Simulation summary

- EuGa₂Se₄ (Fddd, #70): r2SCAN meta-GGA net magnetic moment 0.00 μB/formula unit
- Ir₂NiPt₂ (R3̄m, #166): DFT (PBEsol) magnetic moment per formula unit 0.50 μB